Calculated properties

## Ba5CaMg4 [P4/mmm]
DFT (r2SCAN) results
interband ε2 (0.5 eV): 59
interband ε2 (0.75 eV): 37
interband ε2 (1 eV): 22
interband ε2 (1.25 eV): 12
interband ε2 (1.5 eV): 9.2
interband ε2 (2 eV): 11

## Hf2WZn [P4/mmm]
DFT (r2SCAN) results
interband ε2 (0.5 eV): 60
interband ε2 (0.75 eV): 39
interband ε2 (1 eV): 18
interband ε2 (1.25 eV): 15
interband ε2 (1.5 eV): 16
interband ε2 (2 eV): 15

## Ba2Sc2Bi2P [I4/mmm]
r²SCAN+rVV10 results
interband ε2 (0.5 eV): 20
interband ε2 (0.75 eV): 7.2
interband ε2 (1 eV): 5.6
interband ε2 (1.25 eV): 8.7
interband ε2 (1.5 eV): 8.3
interband ε2 (2 eV): 12

## Sc3PdAl3Ge2 [P-62m]
DFT (r2SCAN) results
interband ε2 (3 eV): 14
interband ε2 (5 eV): 10